First-principles data

r2SCAN+rVV10 run on CuNiTe2 (P-4m2) finished: colour CIELAB (L*) = 70, colour CIELAB (a*) = 18, colour CIELAB (b*) = 5, colour CIELAB (C*) = 19
r2SCAN+rVV10 run on VBaP (P4/nmm) finished: colour CIELAB (L*) = 67, colour CIELAB (a*) = 3, colour CIELAB (b*) = 6, colour CIELAB (C*) = 6
r2SCAN meta-GGA run on NiLa₂Si₂ (C2/m) finished: colour CIELAB (L*) = 73, colour CIELAB (a*) = 1, colour CIELAB (b*) = 1, colour CIELAB (C*) = 1
r2SCAN meta-GGA run on CuP4 (P21/c) finished: colour CIELAB (L*) = 68, colour CIELAB (a*) = -3, colour CIELAB (b*) = -5, colour CIELAB (C*) = 6
r2SCAN meta-GGA run on Zn₂Pt₂ZrSc (P3̄m1) finished: colour CIELAB (L*) = 74, colour CIELAB (a*) = 0.00, colour CIELAB (b*) = -5, colour CIELAB (C*) = 5
r2SCAN meta-GGA run on Sc₄SiTeSe₂ (P2/m) finished: colour CIELAB (L*) = 67, colour CIELAB (a*) = 1, colour CIELAB (b*) = 9, colour CIELAB (C*) = 9
r2SCAN meta-GGA run on Mg6Rh5Ga (Immm) finished: colour CIELAB (L*) = 85, colour CIELAB (a*) = -2, colour CIELAB (b*) = 9, colour CIELAB (C*) = 9
r2SCAN meta-GGA run on Sn₄Pt₄La₃ (Immm) finished: colour CIELAB (L*) = 76, colour CIELAB (a*) = 2, colour CIELAB (b*) = 0.00, colour CIELAB (C*) = 2
r2SCAN meta-GGA run on NiMgY₂ (P4/mmm) finished: colour CIELAB (L*) = 78, colour CIELAB (a*) = -4, colour CIELAB (b*) = 2, colour CIELAB (C*) = 4
r2SCAN+rVV10 run on Bi₂In₂Ca (I4/mmm) finished: colour CIELAB (L*) = 79, colour CIELAB (a*) = 0.00, colour CIELAB (b*) = -5, colour CIELAB (C*) = 5
r2SCAN meta-GGA run on Cu₃MgCa₃ (Cmcm) finished: colour CIELAB (L*) = 90, colour CIELAB (a*) = -4, colour CIELAB (b*) = 12, colour CIELAB (C*) = 13
r2SCAN meta-GGA run on Ga₅InAg₆ (C2/m) finished: colour CIELAB (L*) = 92, colour CIELAB (a*) = 0.00, colour CIELAB (b*) = 0.00, colour CIELAB (C*) = 0.00